Within r²SCAN, TiNiIrGa [F-43m] is found to have a convex hull distance ΔE_hull of 15 meV per atom, a cohesive energy Ec of 5.52 eV atom⁻¹, a crystal density of 11.28 g cm⁻³ and a formation energy with SOC of -0.691 eV atom⁻¹.